monoclinic In2Ga3BAs6 (Pm, no. 6); DFT-PBEsol; R at 589 nm 41.46 %; index of refraction n for 589 nm light 4.217; k at 589 nm 1.264; index of refraction n for 193 nm light 1.073; k at 193 nm 2.545